Simulation summary

Q: What does r2SCAN+U give for FeMg₁₄O₁₆Zn in P4/mmm, tetragonal?
A: The mean onsite force constant of the magnesium atoms is 187 N/m, the mean onsite force constant of the zinc atoms is 156 N/m, the mean onsite force constant of the iron atoms is 194 N/m and the mean onsite force constant of the oxygen atoms is 192 N/m.

Task: estimate the r²SCAN result for SSb₃Sc₅ in P6₃/mcm, hexagonal.
Answer: mean onsite force constant of the scandium atoms 99 N/m, mean onsite force constant of the antimony atoms 118 N/m and mean onsite force constant of the sulfur atoms 139 N/m